With PET-OMat-S (machine-learned potential), we obtain for Ba2FeTe3 [P-6] a cell volume (6 atoms) of 301.6 Å³.

Calculations on lead dioxide [I4/m] with DFT-PBEsol yield a cell volume (24 atoms) of 426.1 Å³ and a volume per atom of 17.76 Å³.

With r²SCAN+rVV10, we obtain for NiGeS [Pca21] a cell volume (12 atoms) of 175.7 Å³.

Calculations on La3As4 [Cm] with r²SCAN+rVV10 yield a cell volume of 804.7 Å³ and a number of atoms in the cell of 28.

Calculations on LiLaAu2Zn2 [C2/m] with SevenNet-l3i5 (machine-learned potential) yield a cell volume (12 atoms) of 244.4 Å³.

With DFT (r2SCAN), we obtain for SiGe [C2/m] a cell volume (16 atoms) of 341.6 Å³.

With DFT-PBE, we obtain for TiTaN2 [R-3m] a cell volume (hexagonal axes) of 122.4 Å³ and a number of atoms in the cell of 12.

Calculations on Cr5Al [P4/mmm] with DFT (r2SCAN) (remark: doubtful) yield a cell volume (6 atoms) of 79.21 Å³.